Computed values

K3YSc2Se6 (C2/m) by r²SCAN with spin–orbit coupling -> valence spin splitting 0.00 meV, valence spin splitting coefficient α 0.00 eV Å, conduction spin splitting 0.00 meV, conduction spin splitting coefficient α 0.00 eV Å
ScInS2 (P63/mmc) by PBEsol -> shear modulus (Hill average) 33.23 GPa, Young's modulus (Hill average) 82.80 GPa, elastic constant C11 95.99 GPa, elastic constant C12 29.12 GPa, elastic constant C13 30.50 GPa